Values from experiment

- CuGaTe2 (chalcopyrite, I-42d, 16 atoms per cell): cell volume (experimental) 431 Å³, or 26.94 Å³ per atom